Calculated properties

Zn₃SeS₂(010) surface (Cc) by the study of adsorption in HSE06 (starting from r²SCAN's structures) -> H adsorption energy (HSE06) 1.75 eV
CrVMoO₇(010) surface (P1̄) by the study of adsorption in HSE06 (starting from r²SCAN's structures) -> H adsorption energy (HSE06) -0.52 eV